At the DFT (r2SCAN) level, HfTi5C5 (C2/m) shows a r2SCAN plasma frequency of 3.09 eV, a r2SCAN resistivity of a square wire of width 8 nm at 300 K of 39.1 uOhm cm, a phonon-limited resistivity at 77 K from the Ziman formula (r2SCAN) of 1.44 uOhm cm, a τ_Drude (300 K, r2SCAN) of 16.3 fs, a r2SCAN phonon-limited TCR at 300 K of 0.506 % per K and an electrical resistivity anisotropy ratio (max/min) of 1.73.